Computed values

r²SCAN + SOC run on Cd2SiO4 [Fddd, orthorhombic], hole-type charge carriers finished: Seebeck coefficient at 600 K and a carrier concentration of 1e+18 cm⁻³ = 842 uV/K, Seebeck coefficient at 600 K and a carrier concentration of 1e+19 cm⁻³ = 644 uV/K, Seebeck coefficient at 600 K and a carrier concentration of 1e+20 cm⁻³ = 446 uV/K, Seebeck coefficient at 600 K and a carrier concentration of 1e+21 cm⁻³ = 256 uV/K
r²SCAN + SOC run on AgAlGeTe4 [I-4], electrons (remark: The undoped crystal's own electrons and holes change the coefficient by 10 μV/K or more up to 10¹⁸ per cm³ at 600 K and up to 10¹⁹ at 900 K, and the second set's often at heavier doping and lower temperature too. Those values hang on the gap, and on giving electrons and holes the same relaxation time. r2SCAN usually makes a gap too narrow. HSE06 gives these bands a gap of 0.88 eV) finished: Seebeck coefficient at 300 K and a carrier concentration of 1e+18 cm⁻³ = -380 uV/K, Seebeck coefficient at 300 K and a carrier concentration of 1e+19 cm⁻³ = -192 uV/K, Seebeck coefficient at 300 K and a carrier concentration of 1e+20 cm⁻³ = -60 uV/K, Seebeck coefficient at 300 K and a carrier concentration of 1e+21 cm⁻³ = -36 uV/K
r²SCAN shifted to the HSE06 gap run on Ca2InTaO6 [P21/c] finished: RI (long-wavelength limit) = 1.98, ion-clamped dielectric constant = 3.92, index of refraction n for 589 nm light = 2.02, Δn (long-wavelength limit) = 0.017, Δn(589 nm) = 0.019, Abbe number = 38
r²SCAN with HSE06 band edges run on Ta3Rh on amorphous HfO2 (remark: a learned potential made the glass; doubtful) finished: Schottky barrier to the valence band = 4.011 eV
r²SCAN with HSE06 band edges run on GaN(000-1) covered by TaS2 (remark: this method failed its lab check) finished: Schottky barrier to the conduction band = 0.27 eV, Schottky barrier to the valence band = 2.88 eV
r²SCAN run on Sc2CoPt [P4/mmm, tetragonal] finished: perceptual lightness L* = 70, a* coordinate in CIELAB color space = 6, colour coordinate b* = -5, C* (CIELAB color) = 7
r²SCAN run on Ca4Au5Zn2 [P2/m, monoclinic] finished: Ca 3d projected DOS at the Fermi level (states/eV per Ca atom) = 0.35, Au 5d projected DOS at the Fermi level (states/eV per Au atom) = 0.038, Zn 3d projected DOS at the Fermi level (states/eV per Zn atom) = 0.005
r²SCAN + SOC run on CaPtP [Pmc21, orthorhombic], hole-type charge carriers (remark: The undoped crystal's own electrons and holes change the coefficient by 10 μV/K or more up to 10²⁰ per cm³ at 300 K, up to 10²⁰ at 600 K and up to 10²¹ at 900 K, and the second set's often at heavier doping and lower temperature too. Those values, of which some even have their sign reversed, hang on the overlap, and on giving electrons and holes the same relaxation time. r2SCAN can close a real gap. HSE06 gives these bands no gap) finished: (PF/τ)_max (300 K) = 1.4 ×10¹⁰ W/(m K² s), (PF/τ)_max (600 K) = 3.6 ×10¹⁰ W/(m K² s), (PF/τ)_max (900 K) = 6.9 ×10¹⁰ W/(m K² s)